Calculated properties

SrAlGa4 in P6/mmm was studied in PET-OMAD-S (machine-learned potential), where its energy of formation equals -0.28 eV/atom.

Within TM, Pt7Ag in Fm-3m is found to have an energy of formation of -0.01 eV/atom.